DFT results

r²SCAN gives Ti3VRu4 (space group Im-3m) a volume of the conventional unit cell of 226.7 Å³ and a number of formula units Z of 2.
r²SCAN gives Ag7Ga2 (space group No. 164) a volume of the conventional unit cell (Z = 1) of 153.7 Å³ and a volume per atom of 17.07 Å³.
HSE12s gives Rh2CuAl9 (space group No. 164) a volume of the conventional unit cell (12 atoms) of 174.5 Å³ and a volume per atom of 14.55 Å³.
GGA-PBEsol gives SnAs2Te4 (space group I-4m2) a volume of the conventional unit cell of 407.7 Å³ and a number of formula units Z of 2.
r2SCAN+D4 gives Mg2Cd3Te5 (space group I-4m2) a volume of the conventional unit cell of 684.7 Å³ and a number of formula units Z of 2.
GGA-PBEsol predicts that BaSrTi2O6 (space group Amm2) has a volume of the conventional unit cell (20 atoms) of 246.3 Å³.
SCAN+rVV10 predicts that BiSbSe3 (space group No. 10) has a volume of the conventional unit cell (Z = 2) of 280.6 Å³.
GGA-PBEsol predicts that InGaAlAs3 (space group Pm) has a volume of the conventional unit cell (Z = 2) of 294.7 Å³ and a volume per atom of 24.56 Å³.